1. Ba2RhIr (space group R3m): r²SCAN+rVV10 spectral reflectance R(λ) at 450 nm 45 %, spectral reflectance R(λ) at 550 nm 42 %, spectral reflectance R(λ) at 633 nm 37 %, spectral reflectance R(λ) at 650 nm 38 %
2. Sc₂HfNiCu₂Al₃ (space group Amm2, no. 38), +3.6% (001) biaxial strain: r2SCAN atomic volume 17 A^3/atom
3. Mg2HfFe9 (space group R-3m): r²SCAN with spin–orbit coupling MCA constant -1.81 MJ/m³, E_MCA -0.21 meV per magnetic atom, spin-only magnetisation 1.48 T
4. Ni(NH₃)₄(SCN)₂ (space group C2/m, no. 12): r²SCAN+rVV10 mean Ni Bader volume 9.0 Å3, mean C Bader volume 11.1 Å3, mean N Bader volume 16.8 Å3, mean H Bader volume 3.9 Å3, mean S Bader volume 30.8 Å3
5. Zn₂Ga₃AlO₈ (zinc gallium aluminum oxide) (space group R3̄m, no. 166), [11̄00], [0001] shear strain component = +1.8%: PBEsol calculated lowest direct bandgap 2.896 eV
6. intermetallic BaPt₂Bi₂ (space group P2₁/m, no. 11): r²SCAN+rVV10 bare conduction-electron plasma energy Ep 3.83 eV, minimum unscreened plasma energy over polarizations 2.54 eV, lowest-energy plasmon 11.29 eV, −ε1/ε2 at 633 nm 0.09, solar absorptance of an opaque sample 45 %, luminous transmittance of a 10 nm thick film 38 %
7. Ga₂TeS (space group P6₃mc, no. 186), +0.8% (0001) biaxial strain: r²SCAN+D3(BJ) (remark: without LO-TO splitting) highest Γ-point phonon frequency 308 cm-1
8. Ba2Pd2Al (space group R-3m): r²SCAN+rVV10 real part of the dielectric constant at a wavelength of 633 nm -3.3, absorptive part ε2 of the complex permittivity for 633 nm light 7.1
9. intermetallic Pd₅Sn (space group C2/m, no. 12): r2SCAN mean Pd Bader volume 15.7 Å3, mean Sn Bader volume 15.2 Å3
10. L21 Ru₂VGa(100), terminated by 2 Ru, with VGa beneath and, on the other side, VGa-terminated, with 2 Ru beneath: r2SCAN surface energy averaged over both terminations 3.14 J m⁻², isotropic part of the mean tensile surface stress 2.7 N/m
11. MgCdSSe(110) (space group P4/mmm, no. 123), film thickness 16.3 Å: HISS (remark: doubtful: this k-mesh is coarse for a metal) VBM depth below vacuum 5.6 eV
12. Y6MnSi2S14 (space group P3): r2SCAN mean net atomic charge of Y from Bader analysis 2.05 e, mean net atomic charge of Mn from Bader analysis 1.22 e, mean net atomic charge of Si from Bader analysis 2.72 e, mean net atomic charge of S from Bader analysis -1.36 e
13. Ga2Te5 (space group Cc): r²SCAN+rVV10 occupation n_4s per Ga atom 1.2, gallium 4s band centre (filled states only, valence band top at zero) -6.82 eV, occupation n_4p per Ga atom 1.8, occupation n_5s per Te atom 1.8, tellurium 5s band centre (filled states only, valence band top at zero) -10.87 eV, occupation n_5p per Te atom 4.1
14. a-Hf₀.₅₃Ti₀.₄₇O₂: r²SCAN+rVV10 (remark: a learned potential made the glass) density (d) 7.041 g/cm3, Young's modulus E 142.039 GPa, average coordination number of the cations 6.137, average bond distance 2.037 angstrom, ΔEf -3.528 eV/atom
15. GaAlO₂ (gallium aluminum oxide) (space group R3̄m, no. 166): r2SCAN ε2^inter(3 eV) 5.2, ε2^inter(5 eV) 1.5
16. SrLa₂Ta₂N₆ (strontium lanthanum tantalum nitride) (space group I4/mmm, no. 139): r2SCAN F_vib(50 K) 57 meV per atom, F_vib(100 K) 55 meV per atom, F_vib(200 K) 42 meV per atom, F_vib(298 K) 21 meV per atom, F_vib(600 K) -82 meV per atom, F_vib(1000 K) -275 meV per atom
17. CoGe(001) on top of Cu₃TaSe₄(100): r²SCAN+rVV10 minimum atom–atom distance between film and substrate 2.27 angstrom
18. LaCuSe2 (space group P21/c), N on Se's site, site 4e at 0.09 0.72 0.5, in the growth that favours it most: r²SCAN with HSE06 band edges E_f(q = +1, EF = E_VBM) 4.17 eV, E_f(q = 0, EF = E_VBM) 3.66 eV, E_f(q = -1, EF = E_VBM) 3.68 eV
19. ScTiNi4AlGa (space group Imm2): SevenNet-0 (machine-learned potential) Voigt–Reuss–Hill shear modulus 37.40 GPa, Hill-averaged Young's modulus 102.9 GPa, highest zone-center phonon frequency of the computed cell 328.8 cm-1, ScTiNi₄Al₂–ScTiNi₄Ga₂ mixing energy (P6̄m2 endmembers as reference) -1.172 meV per atom, Poisson's ratio from the Hill-averaged bulk and shear moduli 0.375, speed of sound (longitudinal, polycrystalline) 5.454 km/s
20. intermetallic TiNiAl₂ (space group P4/mmm, no. 123): r2SCAN Ni–Al nearest-neighbor distance 2.48 angstrom, Ti–Al nearest-neighbor distance 2.82 angstrom
21. a-Sn₀.₇₆Si₀.₂₄O₂: r²SCAN+rVV10 (remark: a learned potential made the glass; this method failed its lab check; its conductivities tend to be low) Allen-Feldman thermal conductivity at 600 K 0.761 W/mK
22. a-As₁₃Ge₁₃Se₇₄: r²SCAN with HSE06's shift (remark: a learned potential made the glass) refractive index at a wavelength of 1550 nm 2.596
23. Cs₂BaThS₄ (cesium barium thorium sulfide) (space group P2/m, no. 10), T = 300 K: r²SCAN+rVV10 cubic-to-harmonic force ratio in percent at classical thermal displacements 21, 4ph percentage of the scattering rate of heat-carrying modes 17, percentage contribution of tunneling to thermal conductivity 4
24. Sr₂Rh₄ZnGe₃ (strontium rhodium zinc germanide) (space group P4̄m2, no. 115): r2SCAN absolute value of the nuclear quadrupole coupling constant of zinc 4.40 MHz, Zn NQR frequency ν_NQR (highest line) 1.32 MHz